Simulation summary

Ca2Hf7O16 [R-3]
functional: PBE0
DFT-PBE0 energy gap E<sub>g</sub>: 6.72 eV